Calculated properties

Ba2CuPtO6 [#164] by r²SCAN+U → energy above the ground-state hull 63 meV per atom, total DOS at the Fermi energy 0.44 per eV per atom, bare electronic specific heat coefficient γ 10.5 mJ/(mol K²), density 7.27 g cm⁻³, formation energy per atom including spin-orbit coupling -1.695 eV atom⁻¹
HfTiVTe6 [#156] by PBEsol+DMFT → electronic specific heat coefficient Cel/T 30.087 mJ/(mol K²)
PdPtZn [#107] by r2SCAN meta-GGA → energy above the ground-state hull 7 meV per atom, cohesive energy Ec 4.21 eV atom⁻¹, total DOS at the Fermi energy 0.35 per eV per atom, bare electronic specific heat coefficient γ 2.46 mJ/(mol K²), density 14.15 g cm⁻³, formation energy per atom including spin-orbit coupling -0.441 eV atom⁻¹
LaIrGe3 [I4mm] by ab initio molecular dynamics (r²SCAN, at a learned potential's melting point) → latent heat of fusion (AIMD) 181.0 kJ/mol, volume change on melting 11.6 %, V_solid at the calculated melting point Tm (ab initio MD) 21.08 Å3/atom, mass density of the liquid phase from first-principles molecular dynamics at the computed melting point 7.75 g cm⁻³, liquid-phase diffusion constant ⟨D⟩ averaged over all atoms at the computed melting point, from DFT-MD 2.4 10⁻⁵ cm²/s, AIMD density of states at the Fermi level of the liquid at the calculated melting point 0.53 per eV and atom
Cu4NiS4 [I-42m] by r2SCAN meta-GGA → energy above the ground-state hull 35 meV per atom, cohesive energy Ec 3.85 eV atom⁻¹, total DOS at the Fermi energy 0.60 per eV per atom, bare electronic specific heat coefficient γ 12.78 mJ/(mol K²), density 5.02 g cm⁻³
Sc3ZrCu4 [P4/mmm] by r2SCAN meta-GGA → energy above the ground-state hull 17 meV per atom, cohesive energy Ec 4.40 eV atom⁻¹, total DOS at the Fermi energy 0.63 per eV per atom, bare electronic specific heat coefficient γ 11.84 mJ/(mol K²), density 5.85 g cm⁻³
Ba2AgCuO4 [#123] by PBEsol+DMFT → electronic specific heat coefficient Cel/T 1.640 mJ/(mol K²)
Ti3Nb2C4 [C2/m] by PBEsol+DMFT → electronic specific heat coefficient Cel/T 7.389 mJ/(mol K²)
LaIn6Bi [Cmmm] by r2SCAN meta-GGA → cohesive energy Ec 2.80 eV atom⁻¹, total DOS at the Fermi energy 0.51 per eV per atom, bare electronic specific heat coefficient γ 9.68 mJ/(mol K²), density 7.70 g cm⁻³, formation energy per atom including spin-orbit coupling -0.223 eV atom⁻¹
MgAu3Zn [#11] by r2SCAN meta-GGA → energy above the ground-state hull 12 meV per atom, cohesive energy Ec 3.06 eV atom⁻¹, total DOS at the Fermi energy 0.23 per eV per atom, bare electronic specific heat coefficient γ 2.70 mJ/(mol K²), density 13.53 g cm⁻³, formation energy per atom including spin-orbit coupling -0.378 eV atom⁻¹
Ni3Co [#194], +1.2% biaxial strain in the (0001) plane by PBEsol+DMFT → electronic specific heat coefficient Cel/T 94.40 mJ/(mol K²)
Mg3Rh8B6 [#69] by r2SCAN meta-GGA → energy above the ground-state hull 39 meV per atom, cohesive energy Ec 5.54 eV atom⁻¹, total DOS at the Fermi energy 0.21 per eV per atom, bare electronic specific heat coefficient γ 8.3 mJ/(mol K²), density 7.45 g cm⁻³
Ce5Ge3C [#6] by r2SCAN meta-GGA → energy above the ground-state hull 38 meV per atom, cohesive energy Ec 5.07 eV atom⁻¹, total DOS at the Fermi energy 1.07 per eV per atom, bare electronic specific heat coefficient γ 22.68 mJ/(mol K²), density 7.14 g cm⁻³
MnIr3 [#139] by r2SCAN meta-GGA → energy above the ground-state hull 16 meV per atom, cohesive energy Ec 6.39 eV atom⁻¹, total DOS at the Fermi energy 0.88 per eV per atom, bare electronic specific heat coefficient γ 8.32 mJ/(mol K²), density 18.8 g cm⁻³, formation energy per atom including spin-orbit coupling -0.243 eV atom⁻¹
BaRh2Ge2 [I4/mmm] by PBEsol+DMFT → electronic specific heat coefficient Cel/T 2.925 mJ/(mol K²)
Hf2ZrTiN4 [#99] by PBEsol+DMFT → electronic specific heat coefficient Cel/T 7.080 mJ/(mol K²)